Simulation summary

Within GGA-PBEsol, chromium cobalt boride (Cr2CoB2) (Immm, no. 71) is found to have a volume of the conventional unit cell (Z = 2) of 85.29 Å³.
Within LDA, CsCl-type ruthenium monoaluminide is found to have a volume of the conventional unit cell of 25.82 Å³ and a number of formula units Z of 1.
magnesium chromium antimonide (MgCrSb) (P4/nmm, no. 129) was studied in r²SCAN+rVV10, where its volume of the conventional unit cell equals 125.1 Å³, its number of formula units Z equals 2 and its volume per atom equals 20.85 Å³.
magnesium hafnate (R3c, no. 161) was studied in r²SCAN, where its volume of the conventional unit cell (hexagonal axes, 30 atoms) equals 340.8 Å³.
titanium niobium oxide (TiNbO4) (P21212, no. 18) was studied in r²SCAN, where its volume of the conventional unit cell (Z = 2) equals 132.5 Å³.
SrSnSb2O8 (C2/m, no. 12) was studied in r²SCAN, where its volume of the conventional unit cell equals 365.5 Å³, its number of atoms in the cell equals 24 and its volume per atom equals 15.23 Å³.
Within r²SCAN+D3(BJ), tungsten rhenium sulfide (WReS4) (Cm, no. 8) is found to have a volume of the conventional unit cell (12 atoms) of 214.0 Å³ and a volume per atom of 17.83 Å³.
thallium lead plutonium sulfide (Tl3PbPu2S6) (C2/m, no. 12) was studied in r²SCAN+rVV10, where its volume of the conventional unit cell equals 646.1 Å³ and its number of formula units Z equals 2.